We ran DFT (r2SCAN) on Zr<sub>2</sub>CrAl<sub>3</sub> (P6<sub>3</sub>/mmc) and found that its volume-specific absorption cross-section σ<sub>abs</sub>/V of a small sphere in H₂O (400–700 nm) is 13 μm²/μm³ and its volume-specific absorption cross-section σ<sub>abs</sub>/V of a small sphere in H₂O (700–1350 nm) is 4.0 μm²/μm³. We ran DFT (r2SCAN) on VCrB<sub>4</sub> (P6/mmm) and found that its magnetic transition temperature (MFA) is 819 K, its Θ<sub>CW</sub> is 713 K and its width of the magnon spectrum is 296 meV. We ran DFT (r2SCAN) on Mg<sub>8</sub>Ag<sub>2</sub>Ga (Immm) and found that its formation energy from the elements is -0.11 eV atom⁻¹. We ran r²SCAN shifted to the HSE06 gap on HgAlIO<sub>6</sub> (P-31c) and found that its static index of refraction (electronic only) is 1.98, its electronic dielectric constant is 3.94, its n(589 nm) is 2.04, its long-wavelength Δn is 0.004, its birefringence Δn at 589 nm is 0.003 and its direct absorption onset at α = 1 μm⁻¹ is 3.53 eV.